Calculated properties

We ran r2SCAN meta-GGA on a dilute Ti solute in TiNb7Ga24 (P4/mmm) and found that its dopant heat of solution ΔH$_{sol}$ is -1.69 eV, its dopant solution energy at the solubility limit is -0.07 eV, its ΔV per solute atom is -1.2 Å3 and its E$_b$ (solute–vacancy) is -0.06 eV.
We ran r2SCAN meta-GGA on dilute-limit Y incorporation in YMo$_{15}$C$_8$ (P1) and found that its dopant heat of solution ΔH$_{sol}$ is 0.47 eV, its dopant solution energy at the solubility limit is 1.52 eV and its ΔV per solute atom is 8.6 Å3.